First-principles data

r²SCAN predicts that the 121Sb Mössbauer spectrum of Sc4CBiSb [Cmcm] has an isomer shift against InSb (Sb) of 1.73 mm/s, a quadrupole coupling (Sb) of 2.27 mm/s, a field gradient Vzz (Sb) of -5.18 ×10²¹ V/m² and a field gradient's asymmetry (Sb) of 0.07.

r2SCAN+rVV10 predicts that Sb-121 Moessbauer spectrometry of La6Bi3SbTe2 [C2/m, No. 12] has an isomer shift against InSb (Sb) of 1.13 mm/s, a quadrupole coupling (Sb) of -0.64 mm/s, a field gradient Vzz (Sb) of 1.46 ×10²¹ V/m² and a field gradient's asymmetry (Sb) of 0.82.

r2SCAN+rVV10 gives Sb-121 Moessbauer spectrometry of Na4In3SbSe8 [R-3m, No. 166] an isomer shift against InSb (Sb) of -8.62 mm/s, a quadrupole coupling (Sb) of -0.46 mm/s, a field gradient Vzz (Sb) of 1.04 ×10²¹ V/m² and a field gradient's asymmetry (Sb) of 0.00.